r²SCAN run on Pd4SbAs (space group Cmc21) finished: field gradient Vzz (Sb) = 14.7 ×10²¹ V/m², field gradient's asymmetry (Sb) = 0.15, quadrupole coupling size (Sb) = 193 MHz, highest NQR line (Sb) = 57.6 MHz, field gradient Vzz (As) = -4.76 ×10²¹ V/m², field gradient's asymmetry (As) = 0.97
r²SCAN run on NiIrPt2 (space group R3m) finished: shear modulus = 107 GPa, Young's modulus = 283 GPa, Poisson ratio = 0.32, density = 18.9 g/cm³, hydrostatic bulk modulus = 264 GPa, universal anisotropy index = 0.48
r²SCAN run on Ba3Pt2O9 (space group R-3c) finished: rms displacement along one axis at 298 K (Ba) = 0.094 Å, rms displacement along one axis at 298 K (Pt) = 0.072 Å, rms displacement along one axis at 298 K (O) = 0.101 Å
r²SCAN run on Mg2HfRh4Sn (space group P4/mmm) finished: permittivity at 633 nm (ε1) = 4.8, permittivity at 633 nm (ε2) = 20
r2SCAN+rVV10 run on Hg3SeS2 (space group Pnma) finished: volume = 27 Å³/atom
r²SCAN run on La8RuIn2 (space group C2/m) finished: reflectance (450 nm) = 61 %, reflectance (550 nm) = 60 %, reflectance (633 nm) = 60 %, reflectance (650 nm) = 60 %
r2SCAN+rVV10 run on LiInI2 (space group Pnma) finished: field gradient Vzz (Li) = 0.037 ×10²¹ V/m², field gradient's asymmetry (Li) = 0.56, quadrupole coupling size (Li) = 0.036 MHz, highest NQR line (Li) = 0.019 MHz, field gradient Vzz (In) = 3.33 ×10²¹ V/m², field gradient's asymmetry (In) = 0.02
r²SCAN run on Tb4RhIn (space group F-43m) finished: shear modulus = 32.6 GPa, Young's modulus = 83.8 GPa, Poisson ratio = 0.29, density = 8.92 g/cm³, hydrostatic bulk modulus = 65.4 GPa, universal anisotropy index = 0.00
r²SCAN run on ordered Hf0.5Zr0.5Ge2 (space group Amm2) finished: permittivity at 633 nm (ε1) = 6.5, permittivity at 633 nm (ε2) = 28
r2SCAN+rVV10 shifted to the HSE06 gap run on AgPd2AuF8 (space group P-1) finished: refractive index at long wavelengths = 2.72, electronic permittivity = 7.38, refractive index at 589 nm = 1.58, birefringence at long wavelengths = 1.190, birefringence at 589 nm = 0.373, onset of direct absorption at 1 per μm = 1.19 eV
r²SCAN run on BaNi2Al9 (space group P6/mmm), neutral vacancy on the Al sublattice, 3f site (0.5, 0, 0), under Al-rich conditions finished: formation energy = 0.7 eV
PET-OMAD-S (machine-learned potential) run on anti-CdCl2-type Y2C, -1.6% (0001) biaxial strain (remark: without LO-TO splitting) finished: highest zone-center phonon = 424 cm-1
PET-OMat-S (machine-learned potential) run on GaIn4As3P2 (space group R3m), P = 1 GPa finished: volume = 27 Å³/atom
HSE06 run on TiGeO4 (space group I-4m2) finished: theoretical band gap = 4.1 eV
r2SCAN+rVV10 run on Sn4Se3S2 (space group C2/m) finished: bulk modulus = 41 GPa
HSE06 run on Al4PAsSb2 (space group R3m), +2.4% shear strain between [1-100] and [11-20] finished: theoretical band gap = 1.0 eV
TASK run on CsMg2Ca2As3 (space group Pmmm) finished: electron effective mass = 0.43 m_e
PET-OMAD-S (machine-learned potential) run on NaPS2 (space group R3m) finished: lowest optical phonon at the zone centre (negative if imaginary) = -96.31 cm⁻¹
r²SCAN run on NiCu2Al6 (space group Immm) finished: shear modulus = 60.0 GPa, Young's modulus = 152 GPa, Poisson ratio = 0.27, density = 4.14 g/cm³, hydrostatic bulk modulus = 111 GPa, universal anisotropy index = 0.04
r2SCAN+rVV10 shifted to the HSE06 gap run on Pu2SeS2 (space group Immm) finished: refractive index at long wavelengths = 2.48, electronic permittivity = 6.16, refractive index at 589 nm = 2.92, birefringence at long wavelengths = 0.157, birefringence at 589 nm = 0.321, onset of direct absorption at 1 per μm = 1.99 eV
HSE06 run on PdRuTe4 (space group P21/c) finished: theoretical band gap = 0.0 eV
r²SCAN run on Na2Li2RhO4 (space group C2/m) finished: magnetisation = 0.12 T
r²SCAN run on Nb6VRu5 (space group Cmmm) finished: colour CIELAB (L*) = 82, colour CIELAB (a*) = 1, colour CIELAB (b*) = 1, colour CIELAB (C*) = 1
r2SCAN+U run on AlW2MoO8 (space group P2/c) finished: hole mass (at 17° from the normal to the ab plane) = 6.3 m_e, hole mass (at 17° from a) = 13 m_e, hole mass (along b) = 22 m_e
r²SCAN run on Ba2CdAmO6 (space group Fm-3m) finished: distance to the next valence band of its spin = 0.00 eV
r²SCAN run on Zn5Ga3Al3 (space group C2) finished: volume = 17 Å³/atom
r2SCAN+rVV10 run on K3HSe (space group Pm-3m) finished: distance to the next valence band = 0.00 eV
r²SCAN run on Ga4Al3P3As4 (space group R3m) finished: theoretical widest gap near the Fermi level = 1.582 eV, theoretical gap between filled and empty levels = 1.582 eV
PET-OMat-S (machine-learned potential) run on MnFe3Ni2Ge2 (space group Fmmm) (remark: without LO-TO splitting) finished: highest zone-center phonon = 295 cm-1
r2SCAN+rVV10 run on C6H7Br4NTi (space group P21/c) finished: field gradient Vzz (N) = -4.69 ×10²¹ V/m², field gradient's asymmetry (N) = 0.18, quadrupole coupling size (N) = 2.32 MHz, highest NQR line (N) = 1.84 MHz, field gradient Vzz (Ti) = 4.68 ×10²¹ V/m², field gradient's asymmetry (Ti) = 0.32
r²SCAN run on HfRhAu (space group P4/nmm) finished: bulk modulus = 176 GPa
r2SCAN+rVV10 run on I-42d CdGeAs2(110) on I-42d CuInSe2(110) (remark: not checked against measurements) finished: valence offset (film less substrate) = -0.05 eV, conduction offset (film less substrate) = 0.06 eV